Calculated properties

r2SCAN+U (on a learned potential's structures, which DFT didn't relax again where its forces were small, with any size correction from that potential's own relaxations) run on LiCrGeO4 (Pmc21), ion: Li, by: vacancy, directions: 1 finished: lithium vacancy migration energy = 0.04 eV
r2SCAN (on a learned potential's structures, which DFT didn't relax again where its forces were small, with any size correction from that potential's own relaxations) run on lithium calcium borate (LiCaBO3) (P63/m), ion: Li, by: vacancy, directions: 1 finished: lithium vacancy migration energy = 1.46 eV